First-principles data

- KSr2TiCl8 (space group P2/m, monoclinic): r2SCAN+U+rVV10 electron eff. mass (15° off the (100) normal) 13 m₀, me* (15° from [001]) 17 m₀, electron effective mass along [010] 32 m₀
- Sr2MnPdO6 (space group R-3m, rhombohedral): r2SCAN+U me* in the ab plane 2.7 m₀, electron m* (∥ c) 6.8 m₀
- Fr(NH3)NH2 (space group Pnma, orthorhombic): DFT (r2SCAN) electron effective mass along [010] 0.35 m₀, electron mass parallel to the a-axis 0.37 m₀, electron m* (∥ c) 0.40 m₀
- CsMgNpTe3 (space group Cmcm): r2SCAN+rVV10 electron mass parallel to the a-axis 2.6 m₀, electron m* (∥ c) 2.7 m₀, electron effective mass along [010] 28 m₀
- Na2NdAcTe4 (space group P2/m, monoclinic): r2SCAN+rVV10 electron effective mass along [010] 0.45 m₀, me* (3° from [001]) 0.46 m₀, electron eff. mass (3° off the (100) normal) 0.62 m₀
- C6H14N4O6 (space group P2_1/c, monoclinic): r2SCAN+rVV10 electron eff. mass (11° off the (100) normal) 12 m₀, electron effective mass along [010] 21 m₀, me* (11° from [001]) 36 m₀
- Cs4HoY3Se8 (space group R-3m, rhombohedral): r2SCAN+rVV10 me* in the ab plane 0.45 m₀, electron m* (∥ c) 0.57 m₀
- TlSrMnCl5 (space group C2/c): r2SCAN+U+rVV10 electron effective mass me* at 13° from the (001) normal 1.0 m₀, electron effective mass me* at 13° from a 1.8 m₀, electron effective mass along [010] 5.5 m₀
- BaCdGa4O8 (space group Imm2, orthorhombic): DFT (r2SCAN) electron effective mass along [010] 0.31 m₀, electron m* (∥ c) 0.32 m₀, electron mass parallel to the a-axis 0.33 m₀
- CsTmO2 (space group R-3m): DFT (r2SCAN) me* in the ab plane 0.37 m₀, electron m* (∥ c) 0.94 m₀
- Ti4OS8Cl6 (space group C2/c, monoclinic): r2SCAN+rVV10 electron effective mass me* at 3° from a 2.6 m₀, electron effective mass me* at 3° from the (001) normal 13 m₀, electron effective mass along [010] 32 m₀
- Ga2ZrBr6 (space group P2_1/c, monoclinic): r2SCAN+rVV10 electron m* (∥ c) 1.6 m₀, electron effective mass along [010] 1.6 m₀, electron effective mass perpendicular to the bc plane 7.7 m₀
- orthorhombic copper metagermanate: DFT (r2SCAN) electron effective mass along [010] 1.4 m₀, electron m* (∥ c) 30 m₀, electron mass parallel to the a-axis 30 m₀
- SrPb3Br8 (space group R-3m, rhombohedral): r2SCAN+rVV10 me* in the ab plane 0.48 m₀
- K4Y3USe8 (space group R-3m, rhombohedral): r2SCAN+rVV10 me* in the ab plane 0.45 m₀, electron m* (∥ c) 0.79 m₀
- BaSr(O2)2 (space group C2/m, monoclinic): DFT (r2SCAN) electron effective mass me* at 7° from a 0.30 m₀, electron effective mass me* at 7° from the (001) normal 1.6 m₀, electron effective mass along [010] 6.7 m₀
- Sn4SeS3 (space group Pm, monoclinic): r2SCAN+rVV10 electron effective mass along [010] 0.20 m₀, electron effective mass me* at 2° from a 0.23 m₀, electron effective mass me* at 2° from the (001) normal 0.57 m₀
- RaCu2S2 (space group I4/mmm, tetragonal): DFT (r2SCAN) me* in the ab plane 0.26 m₀, electron m* (∥ c) 4.4 m₀
- CsNaHg2Br6 (space group R-3, rhombohedral): r2SCAN+rVV10 me* in the ab plane 0.52 m₀, electron m* (∥ c) 0.85 m₀
- LaMoO4 (space group I4_1/a, tetragonal): r2SCAN+U me* in the ab plane 3.1 m₀, electron m* (∥ c) 3.8 m₀
- C9H15ClN2O3 (space group P2_1, monoclinic): r2SCAN+rVV10 electron effective mass along [010] 1.5 m₀, electron mass parallel to the a-axis 8.1 m₀
- C15H18N2O2 (space group P1, triclinic): r2SCAN+rVV10 electron effective mass me* at 7° from a 4.1 m₀, effective mass of electrons at an angle of 23° to the crystallographic b axis 13 m₀, electron effective mass me* at 16° from the (001) normal 20 m₀
- TaIrS4 (space group Pmn2_1, orthorhombic): r2SCAN+rVV10 electron mass parallel to the a-axis 0.40 m₀, electron effective mass along [010] 7.4 m₀, electron m* (∥ c) 15 m₀
- Na2CoV2O4F6·2H2O (space group P2_1/c, monoclinic): r2SCAN+U electron effective mass me* at 2° from the (001) normal 4.2 m₀, electron effective mass me* at 2° from a 8.1 m₀, electron effective mass along [010] 16 m₀
- YBi2O4F (space group P4/mmm, tetragonal): DFT (r2SCAN) me* in the ab plane 0.26 m₀, electron m* (∥ c) 0.37 m₀
- SrBi2S4 (space group Pnma, orthorhombic): r2SCAN+rVV10 electron effective mass along [010] 0.37 m₀, electron m* (∥ c) 0.91 m₀, electron mass parallel to the a-axis 6.1 m₀
- CsBi(SeO4)2 (space group R-3, rhombohedral): DFT (r2SCAN) me* in the ab plane 0.58 m₀, electron m* (∥ c) 1.2 m₀
- HgHfSe2 (space group R3m): r2SCAN+rVV10 me* in the ab plane 0.28 m₀, electron m* (∥ c) 1.1 m₀
- Ca3Al2N4 (space group C2/m, monoclinic): DFT (r2SCAN) me* at 11° from [101] 0.26 m₀, electron effective mass along [010] 0.53 m₀, me* at 8° from [10−1] 0.57 m₀
- LiSrInF6 (space group P312, trigonal): DFT (r2SCAN) me* in the ab plane 0.64 m₀, electron m* (∥ c) 0.65 m₀
- DyUSe4 (space group C2/m, monoclinic): r2SCAN+rVV10 electron effective mass along [010] 4.0 m₀, me* (9° from [001]) 9.0 m₀, electron eff. mass (9° off the (100) normal) 22 m₀
- InNbF5 (space group Imma, orthorhombic): DFT (r2SCAN) electron mass parallel to the a-axis 2.0 m₀